According to PBE, lanthanum lutetium oxide [R3̄c] has a unit-cell volume (hexagonal axes) of 452.4 Å³, a number of formula units Z of 6 and a volume per atom of 15.08 Å³.

At the r2SCAN level, Ca6 Hf1 O8 [Fm3̄m] shows a unit cell volume (60 atoms) of 865.2 Å³ and a volume per atom of 14.42 Å³.

According to r2SCAN, Ge1 Hf2 O8 Zn2 [C2/m] has a cell volume of 310.6 Å³ and a number of formula units Z of 2.

At the PBEsol level, Si1 Zn3 [Cmmm] shows a volume of the unit cell (8 atoms) of 115.3 Å³.

At the SevenNet-l3i5 (machine-learned potential) level, Al1 C3 Si1 Ta5 [R3m] shows a cell volume V (hexagonal axes, 30 atoms) of 409.5 Å³.

At the PBEsol level, Cd1 Mg5 O6 [P4/mmm] shows a volume of the conventional unit cell (Z = 1) of 122.0 Å³.

According to PBEsol, Ge2 O6 Si1 Zr1 [Pmm2] has a volume of the unit cell (10 atoms) of 121.3 Å³.

According to BEEF-vdW, Co4 Nb1 Ti3 [R3̄m] has a cell volume V (hexagonal axes, Z = 3) of 324.0 Å³.